Simulation summary

Within r2SCAN+rVV10, Ag2AuGaF6 in P21/c is found to have a total magnetic moment of 0.00 μB/formula unit. BaCaMnO4 in Fmm2, orthorhombic was studied in HSE06, where its magnetic moment per formula unit equals 0.00 μB. Ho3Hg in Pm was studied in r2SCAN (remark: 4f moments left out), where its net moment equals 0.3 μB/formula unit. Within PBE, PrNiO3 in Pnma, orthorhombic (remark: 4f moments left out) is found to have a magnetic moment of 0.68 μB per formula unit. VSiC2 in P-4m2 was studied in rVV10 (remark: another spin order may be lower), where its total magnetic moment equals 0.64 μB/formula unit. CsZr16Se18 in Pmm2, orthorhombic was studied in r2SCAN, where its total spin moment per formula unit equals 0.00 μB. Mn3Zn11 in Immm, orthorhombic was studied in r2SCAN, where its magnetic moment per formula unit equals 0.00 μB. Within HSEsol, Tl2HgSiSe4 in I-42m is found to have a total spin moment of 0.00 μB/formula unit. BaSrFeO4 in Cmcm, orthorhombic was studied in r2SCAN+U, where its magnetic moment equals 4.00 μB per formula unit. Within r2SCAN+rVV10, BiSc3Te6 in Pmc21, orthorhombic is found to have a magnetic moment per formula unit of 0.00 μB. Ti10Ge3Si3 in P-62m was studied in r2SCAN, where its total spin moment per formula unit equals 0.00 μB. Zr2CrRh in Cmmm, orthorhombic was studied in BEEF-vdW (remark: another spin order may be lower), where its magnetic moment per formula unit equals 0.87 μB. Within PBEsol, PdAg2 in I4/mmm, tetragonal is found to have a total magnetic moment of 0.00 μB/formula unit. CaTa2O6 in Pmc21, orthorhombic was studied in r2SCAN, where its magnetic moment per formula unit equals 0.00 μB. Within r2SCAN, D019 Co3Pt in P63/mmc is found to have a magnetic moment per formula unit of 6.03 μB. Within r2SCAN, LiNiZnSi in F-43m, cubic is found to have a total spin moment of 0.00 μB/formula unit. TiPd6Ge6 in P6/mmm, hexagonal was studied in PBEsol (remark: another spin order may be lower), where its total magnetic moment equals 0.9 μB/formula unit. EuRuGe in P4/nmm, tetragonal was studied in r2SCAN, where its magnetic moment equals 7.06 μB per formula unit. Within HSEsol, UAl3 in Pm-3m, cubic (remark: not the ground state) is found to have a magnetic moment of 2.77 μB per formula unit. TaTcSi in Pnma, orthorhombic was studied in PBE, where its magnetic moment equals 0.00 μB/formula unit. Within r2SCAN, ScTiO3 in R-3, rhombohedral (remark: the magnetic order is undecided) is found to have a total magnetic moment of 1.0 μB/formula unit. FeCoP in Pnma was studied in PBE, where its magnetic moment equals 2.04 μB per formula unit. Within r2SCAN+U, NiSiO3 in C2/c, monoclinic is found to have a magnetic moment of 0.00 μB per formula unit. Sc6CuAl3 in C2/m, monoclinic was studied in r2SCAN, where its magnetic moment per formula unit equals 0.00 μB.